With r²SCAN, we obtain for Cu6Zn8Ga in R-3, no. 148 an ε2^inter(0.5 eV) of 73, an ε2^inter(0.75 eV) of 24, an ε2^inter(1 eV) of 10, an ε2^inter(1.25 eV) of 8.4, an ε2^inter(1.5 eV) of 18 and an ε2^inter(2 eV) of 15.

Calculations on CaPdPt3B in P6/mmm, no. 191 with r²SCAN yield a spectral reflectance R(λ) at 450 nm of 53 %, a spectral reflectance R(λ) at 550 nm of 58 %, a spectral reflectance R(λ) at 633 nm of 60 % and a spectral reflectance R(λ) at 650 nm of 59 %.

With r2SCAN+rVV10, we obtain for amorphous Si70Zr21B9 oxynitride with 16% N (remark: a learned potential made the glass; this method failed its lab check; its conductivities tend to be low) a thermal conductivity (Allen-Feldman, 300 K) of 0.775 W/m-K and a thermal diffusivity at 300 K of 0.413 mm²/s.

Calculations on K2MgRuH6 in P-3m1, no. 164 with r²SCAN yield a shortest Ru–H bond length of 1.73 Å, a shortest Mg–H bond length of 2.04 Å and a shortest K–H bond length of 2.76 Å.

Calculations on Sb4Te3 in R-3m, no. 166 (at 1.5 GPa) with r2SCAN+D3(BJ) yield a frequency of the lowest Γ-point optical mode (negative values denote imaginary frequencies) of 36.34 cm⁻¹.

Calculations on Ta9NbSeS3 in P4mm, no. 99 with r2SCAN+rVV10 yield a CIELAB lightness L* of 78, a CIELAB red-green coordinate a* of 0.00, a b* value of 8 and a CIELAB chroma of 8.

Calculations on Y6Te3SeS2 in C2/m, no. 12 with r2SCAN+rVV10 yield an unscreened Drude plasma energy of 2.58 eV, an unscreened plasma energy (minimum over polarisation directions) of 1.24 eV, a first (lowest) plasmon energy of 16.62 eV, a quasi-static Q_LSPR (−ε1/ε2) at 633 nm of 0.09, a solar-weighted absorptance of an optically thick sample of 49 % and a visible light transmittance of a 10 nm film of 44 %.

Calculations on GaAsO3 in R3m, no. 160 with PBEsol yield a frequency of the lowest Γ-point optical mode (negative values denote imaginary frequencies) of 186.8 cm⁻¹, an average ε∞ of 4.204, a long-wavelength index of refraction (isotropic average) of 2.050 and a birefringence (ne − no) of -0.065.

With r2SCAN+rVV10, we obtain for hexagonal Ti5Si3(10-10)/rhombohedral InF3(10-14) (remark: this method failed a lab check: work of separation) a work of interfacial separation of 3.99 J/m^2.

Calculations on Y6Cu2C in P21/c, no. 14 with r²SCAN yield a theoretical energy band gap of 0.00 eV.

With r2SCAN+D3(BJ), we obtain for a 2D sheet of InSbSe in Cm, no. 8 (1 layer) a cleavage energy of 0.25 J/m^2.

Calculations on CoSi2(001)//Si0.5Ge0.5(001) interface, N on Ge/Si site (1.62×10¹⁴ per cm²) with r²SCAN (remark: another sort of site lies lower; an idealized interface; this method failed its lab check) yield a change in n-type Schottky barrier height (doped − undoped) of 0.02 eV.